First-principles data

crystal	symmetry	case	functional	result
Sn2PtS3Se3	No. 156	-	PET-OMat-S+D3(BJ) (machine-learned potential)	lowest optical phonon at the zone centre (negative if imaginary) 27.76 cm⁻¹
MgVO3	Cmcm	-0.8% biaxial strain in the (100) plane	PBEsol	lowest optical phonon at the zone centre (negative if imaginary) 81.99 cm⁻¹
LaNiGe2	R-3m	-	r²SCAN	lowest optical phonon at the zone centre (negative if imaginary) 121.0 cm⁻¹; resistivity from phonons at 300 K (in the basal plane) 17.87 μΩ cm; resistivity from phonons at 300 K (along c) 20.80 μΩ cm; electron-phonon coupling constant λ 0.242; electrons' mean free path at 300 K 11.15 nm
PtNiGe2Si2	No. 166	uniaxial strain ε = +2.4% along [0001]	PBEsol	lowest optical phonon at the zone centre (negative if imaginary) 56.89 cm⁻¹
rock-salt cadmium sulfide	-	under biaxial strain of -1% in the (110) plane	r²SCAN	lowest optical phonon at the zone centre (negative if imaginary) 137.1 cm⁻¹
CN	No. 58	-4.5% equibiaxial strain in (010), other strain components zero	HSE06	lowest optical phonon at the zone centre (negative if imaginary) 391.1 cm⁻¹
Ta2Ni4Al3Ga3	No. 139	-	MACE-MPA-0 (machine-learned potential)	lowest optical phonon at the zone centre (negative if imaginary) 84.64 cm⁻¹
IrCuAl4	No. 166	-	PBEsol	lowest optical phonon at the zone centre (negative if imaginary) 92.61 cm⁻¹; resistivity from phonons at 300 K (in the basal plane) 7.876 μΩ cm; resistivity from phonons at 300 K (along c) 11.21 μΩ cm; electron-phonon coupling constant λ 0.326; electrons' mean free path at 300 K 13.73 nm